Computed values

MACE-MPA-0 (machine-learned potential) predicts that Ba2Sc4ZrTiO12 (space group Pm) has a volume of the unit cell of 263.5 Å³, a number of formula units Z of 1 and a volume per atom of 13.18 Å³.
DFT-PBEsol gives tetragonal As$_2$In$_3$P (space group I4/mmm) a cell volume (12 atoms) of 262.3 Å³.
DFT (r2SCAN) predicts that tetragonal CInTiZr$_2$ (space group P4/mmm) has a unit cell volume of 89.30 Å³ and a number of formula units Z of 1.
hybrid DFT (HSE06) gives rhombohedral AgCs$_3$K$_2$Sb$_2$ (space group R-3m) a unit-cell volume (hexagonal axes, 24 atoms) of 1022 Å³ and a volume per atom of 42.59 Å³.